{"compound": "AlSe (aluminum monoselenide)", "space_group": "No. 160", "method": "Boltzmann equation in r2SCAN+D4", "fraction of the phonon thermal conductivity carried by interband tunneling at 300 K (r2SCAN BTE) [%]": 0.12, "isotropically averaged lattice contribution to the thermal conductivity at 300 K (vdW-corrected r2SCAN) [W m⁻¹ K⁻¹]": 25.1, "r2SCAN Boltzmann-equation mean phonon linewidth relative to frequency at 300 K [%]": 0.61, "smallest principal value of the lattice thermal conductivity tensor at 300 K from the Boltzmann transport equation with r²SCAN [W m⁻¹ K⁻¹]": 1.73, "κph anisotropy ratio (max/min, 300 K, r2SCAN-BTE)": 21.30}
{"compound": "In2AlAs3", "space_group": "No. 119", "method": "Boltzmann equation in r2SCAN+rVV10", "fraction of the phonon thermal conductivity carried by interband tunneling at 300 K (r2SCAN BTE) [%]": 0.43, "κph anisotropy ratio (max/min, 300 K, r2SCAN-BTE)": 1.58, "smallest principal value of the lattice thermal conductivity tensor at 300 K from the Boltzmann transport equation with r²SCAN [W m⁻¹ K⁻¹]": 12.76, "mean relative phonon linewidth at 300 K (dispersion-corrected r2SCAN) [%]": 0.7, "directionally averaged lattice thermal conductivity κL at 300 K from the r2SCAN phonon BTE [W m⁻¹ K⁻¹]": 17.73}
{"compound": "ScTe4", "space_group": "No. 124", "method": "Boltzmann equation in r2SCAN+rVV10", "fraction of the phonon thermal conductivity carried by interband tunneling at 300 K (r2SCAN BTE) [%]": 2.17, "mean relative phonon linewidth at 300 K (dispersion-corrected r2SCAN) [%]": 1.5}
{"compound": "MgS2O7 (magnesium pyrosulfate)", "space_group": "No. 2", "method": "Boltzmann equation in r2SCAN", "fraction of the phonon thermal conductivity carried by interband tunneling at 300 K (r2SCAN BTE) [%]": 19.08, "κph anisotropy ratio (max/min, 300 K, r2SCAN-BTE)": 1.84, "smallest principal value of the lattice thermal conductivity tensor at 300 K from the Boltzmann transport equation with r²SCAN [W m⁻¹ K⁻¹]": 1.32, "r2SCAN Boltzmann-equation mean phonon linewidth relative to frequency at 300 K [%]": 3.63, "average lattice thermal conductivity at 300 K (r2SCAN) [W m⁻¹ K⁻¹]": 1.8}
{"compound": "CdZn2S3", "space_group": "No. 9", "method": "Boltzmann equation in r2SCAN", "fraction of the phonon thermal conductivity carried by interband tunneling at 300 K (r2SCAN BTE) [%]": 1.25, "κph anisotropy ratio (max/min, 300 K, r2SCAN-BTE)": 1.14, "smallest principal value of the lattice thermal conductivity tensor at 300 K from the Boltzmann transport equation with r²SCAN [W m⁻¹ K⁻¹]": 9.83, "r2SCAN average phonon linewidth-to-frequency ratio at 300 K [%]": 1.4, "directionally averaged lattice thermal conductivity κL at 300 K from the r2SCAN phonon BTE [W m⁻¹ K⁻¹]": 10.47}
{"compound": "Ba6SnNb4O18", "space_group": "No. 166", "method": "Boltzmann equation in r2SCAN", "fraction of the phonon thermal conductivity carried by interband tunneling at 300 K (r2SCAN BTE) [%]": 17.00, "lattice thermal conductivity anisotropy κ_max/κ_min at 300 K (r2SCAN)": 1.5, "lattice thermal conductivity along the least conductive direction at 300 K (r2SCAN) [W m⁻¹ K⁻¹]": 2.22, "r2SCAN average phonon linewidth-to-frequency ratio at 300 K [%]": 2.3, "directionally averaged lattice thermal conductivity κL at 300 K from the r2SCAN phonon BTE [W m⁻¹ K⁻¹]": 2.99}
{"compound": "cubic BaSnO3", "space_group": "Pm-3m", "method": "Boltzmann equation in r2SCAN", "fraction of the phonon thermal conductivity carried by interband tunneling at 300 K (r2SCAN BTE) [%]": 3.55, "κph anisotropy ratio (max/min, 300 K, r2SCAN-BTE)": 1.00, "smallest principal value of the lattice thermal conductivity tensor at 300 K from the Boltzmann transport equation with r²SCAN [W m⁻¹ K⁻¹]": 8.42, "r2SCAN Boltzmann-equation mean phonon linewidth relative to frequency at 300 K [%]": 2.28, "average lattice thermal conductivity at 300 K (r2SCAN) [W m⁻¹ K⁻¹]": 8.42, "experiment": "thermal conductivity 9.7 W/(m K) (cubic, ceramic, 298 K, about 95% dense, laser flash)"}
{"compound": "chalcopyrite AgGaS2", "space_group": "I-42d", "method": "Boltzmann equation in r2SCAN+rVV10", "fraction of the phonon thermal conductivity carried by interband tunneling at 300 K (r2SCAN BTE) [%]": 13.48, "κph anisotropy ratio (max/min, 300 K, r2SCAN-BTE)": 1.13, "smallest principal value of the lattice thermal conductivity tensor at 300 K from the Boltzmann transport equation with r²SCAN [W m⁻¹ K⁻¹]": 0.86, "r2SCAN Boltzmann-equation mean phonon linewidth relative to frequency at 300 K [%]": 3.52, "directionally averaged lattice thermal conductivity κL at 300 K from the r2SCAN phonon BTE [W m⁻¹ K⁻¹]": 0.94, "experiment": "thermal conductivity 0.015 W/(cm K) (chalcopyrite)"}
{"compound": "CdZnTeS", "space_group": "R3m", "method": "Boltzmann equation in r2SCAN+rVV10", "fraction of the phonon thermal conductivity carried by interband tunneling at 300 K (r2SCAN BTE) [%]": 0.54, "κph anisotropy ratio (max/min, 300 K, r2SCAN-BTE)": 1.41, "smallest principal value of the lattice thermal conductivity tensor at 300 K from the Boltzmann transport equation with r²SCAN [W m⁻¹ K⁻¹]": 8.01, "r2SCAN Boltzmann-equation mean phonon linewidth relative to frequency at 300 K [%]": 1.06, "isotropically averaged lattice contribution to the thermal conductivity at 300 K (vdW-corrected r2SCAN) [W m⁻¹ K⁻¹]": 10.18}
{"compound": "Sr3Ga2As4", "space_group": "No. 15", "method": "Boltzmann equation in r2SCAN+rVV10", "fraction of the phonon thermal conductivity carried by interband tunneling at 300 K (r2SCAN BTE) [%]": 10.76, "κph anisotropy ratio (max/min, 300 K, r2SCAN-BTE)": 1.42, "smallest principal value of the lattice thermal conductivity tensor at 300 K from the Boltzmann transport equation with r²SCAN [W m⁻¹ K⁻¹]": 1.41, "r2SCAN Boltzmann-equation mean phonon linewidth relative to frequency at 300 K [%]": 1.72, "directionally averaged lattice thermal conductivity κL at 300 K from the r2SCAN phonon BTE [W m⁻¹ K⁻¹]": 1.80, "direction-averaged lattice thermal conductivity κL for 20 nm grains at 300 K from dispersion-corrected r2SCAN [W m⁻¹ K⁻¹]": 0.907}
{"compound": "CaAlO(BO3)", "space_group": "No. 37", "method": "Boltzmann equation in r2SCAN", "fraction of the phonon thermal conductivity carried by interband tunneling at 300 K (r2SCAN BTE) [%]": 12.76, "κph anisotropy ratio (max/min, 300 K, r2SCAN-BTE)": 1.62, "smallest principal value of the lattice thermal conductivity tensor at 300 K from the Boltzmann transport equation with r²SCAN [W m⁻¹ K⁻¹]": 2.84, "r2SCAN Boltzmann-equation mean phonon linewidth relative to frequency at 300 K [%]": 2.13, "average lattice thermal conductivity at 300 K (r2SCAN) [W m⁻¹ K⁻¹]": 3.72}